DFT results

SevenNet-l3i5 (machine-learned potential) predicts that Nb₃Mo₃Pt₂ intermetallic [R32] has a bulk modulus B0 of 230 GPa.